First-principles data

Calculations on trigonal TlAgTcBr6 (P312) with r2SCAN + SOC yield a magnetocrystalline anisotropy energy of 0.13 meV per magnetic atom.
With r2SCAN + SOC, we obtain for cubic Zr2FeRu (Fm-3m) a magnetocrystalline anisotropy energy of -0.094 meV per magnetic atom.
Calculations on Mn2TiSn (P4/mmm) with r2SCAN + SOC yield a magnetocrystalline anisotropy energy of -0.12 meV per magnetic atom and a net spin magnetization of 0.89 T.